Calculated properties

| Compound | Space group | System | Functional | Remark | Result |
|---|---|---|---|---|---|
| HfO2(010) [Pbca] with a ZrSi2(010) overlayer | - | - | r2SCAN+rVV10 | this method failed a lab check: work of separation | work of separation 2.44 J/m² |
| Mg2CdHgTe4 | P3m1 | -2% biaxial strain in the (0001) plane | HSE06 hybrid DFT | - | lattice constant a 4.518 Å; lattice constant c 15.27 Å; density 5.366 g/cm³; mean distance to the nearest neighbour 2.793 Å; shortest distance from Te to its first shell of neighbours 2.778 Å; longest distance from Te to its first shell of neighbours 2.837 Å |
| ordered CdTe0.75Se0.25 | Pmm2 | Cd-site Cu | r2SCAN+rVV10, against HSE06's band edges | - | defect's acceptor level, above the valence-band top 0.59 eV; defect's deepest level, from the nearer band edge 0.59 eV |
| Bi2CuUS6 | R3 | - | r2SCAN+rVV10 | - | electron mass (in the ab plane) 2.5 m_e; electron mass (along c) 2.3 m_e |